DFT results

## Mg₂SrN₂ (P3̄m1)
AM05 results
unit cell volume (Z = 1): 71.58 Å³

## HgTlCl₃ (Pnma)
HSE06+D3 results
remark: D3 may have made this false
volume of the conventional unit cell (Z = 4): 555.0 Å³